Q: What does DFT (PBEsol) give for B1 aluminum nitride ([110] axis strained uniaxially by -3%)?
A: The computed energy band gap is 4.47 eV.
When unstrained AlN (2H wurtzite, P63mc) is measured, the band gap is 6.3 eV (direct).

Q: What does DFT (r2SCAN) give for cubic HgRh2S4 (Fd-3m)?
A: The computed energy band gap is 0.86 eV.

Q: What does hybrid DFT (HSE06) give for tetragonal In2GaP3 (I-4m2) (under 1 GPa)?
A: The computed energy band gap is 1.71 eV.

Q: What does DD-r2SCANH+SOC give for tetragonal Hg2Cd5S7 (I-4m2)?
A: The computed energy band gap is 1.73 eV.